DFT results

NbRuCN (P3m1); DFT (PBEsol); unit cell volume (Z = 1) 41.71 Å³